Calculated properties

crystal  space group  case  functional  result
Fe3GaIr2O9  P6_3/mcm  -  HSE06 hybrid DFT  calculated energy band gap 1.14 eV
2H-SnS2  P-3m1  3d core orbital of tin, reference: white tin, in space group 141  r2SCAN meta-GGA  core-electron binding energy (CEBE) measured from the VB top 485.14 eV; ΔBE 0.24 eV; initial-state contribution to the core-level shift -0.73 eV; BE shift due to core-hole screening 0.97 eV